Simulation summary

According to TPSS, monoclinic lanthanum aluminum selenide LaAlSe2 (space group P21/m) has a mean atomic volume of 24 Å³ per atom.

According to r2SCAN, tetragonal intermetallic ScTa4Ru5 (space group P4/mmm) has a minimum Ta–Ru interatomic distance of 2.69 Å and a minimum Sc–Ru interatomic distance of 2.80 Å.

At the r2SCAN level, orthorhombic intermetallic V12CuGa3 (space group Pmmm) shows a mean net atomic charge of V from Bader analysis of 0.41 e, a mean net atomic charge of Cu from Bader analysis of -1.28 e and a mean net atomic charge of Ga from Bader analysis of -1.20 e.

According to r2SCAN, a (0001) slab of hexagonal tantalum niobium nitride Ta7Nb12N20 (space group P-6m2) has a surface energy of 1.0 J/m2.

According to r2SCAN, tetragonal intermetallic Ag2PdAuSn2 (space group P4/nmm) has an enthalpy of formation of -0.1 eV/atom.

According to r2SCAN, monoclinic copper niobium selenide CuNbSe2 (space group P21/m) has a real part ε1 of the complex permittivity for 633 nm light of 10 and a dielectric loss factor ε″ at 633 nm wavelength of 7.0.

According to r2SCAN, monoclinic intermetallic Sc5Rh (space group C2/m) has a second-order elastic constant C46 of -4.9 GPa.

At the r²SCAN with HSE06 band edges level, Se vacancy in PtSnSe (space group Pca21) (in the growth that favours it most) (remark: further charges may be stable) shows an E_form (EF at midgap) of 1.99 eV.